DFT results

crystal & space group & system & functional & remark & calculated energy band gap [eV] & expt. \\
\hline
RbEuZnS$_3$ & #63 & - & HSE & - & 1.04 & - \\
NdOF & Pnma & - & HSE & 4f levels left out & 6.53 & - \\
Sc$_4$TiN$_4$ & #87 & - & HSE & - & 0.00 & - \\
NiAuZn & #107 & - & r²SCAN & - & 0.00 & - \\
Ba$_4$Hf$_3$O$_{10}$ & #139 & start: r²SCAN & GW (G0W0 from r2SCAN) & - & 5.74 & - \\
RuPdIn2 & P4/mmm & - & HSE & - & 0.00 & - \\
Y$_3$ScAl$_4$O$_{12}$ & #6 & - & rMS-RPBEl & - & 5.16 & - \\
Fe$_2$CoPtNi$_2$ & #99 & (110) in-plane biaxial strain of -1.6% & HISS & doubtful: it relaxed to a cell whose proportions differ from the given one's by over 8% & 0.00 & - \\
Sr$_4$S$_3$Se & #221 & - & DFT-LDA & - & 2.11 & - \\
Rb$_2$CaMgF$_6$ & #225 & external pressure of 3 GPa & HISS & - & 10.67 & - \\
fct CoPt & - & - & optB86b-vdW & - & 0.00 & CoPt (phase not stated): band gap = 0 eV (metallic, no gap) \\
BeHgC$_2$N$_4$ & #21 & - & HSE12 & - & 3.08 & - \\
Lu$_{0.5}$Gd$_{1.5}$O$_3$ & #206 & random-alloy phase & HSE & - & 5.18 & - \\
Sn2STe3 & P-3m1 & - & HSE & - & 0.00 & - \\
HfSnO$_4$ & #113 & - & HSE & - & 4.46 & - \\
Zn4AsPN6 & Cm & - & DD-RSH-CAM & - & 4.19 & - \\